[HSE] ordered ZnSe0.5S0.5 [P-4m2], m/n superlattice, m = 2, n = 2: average electron effective mass = 0.16 m_0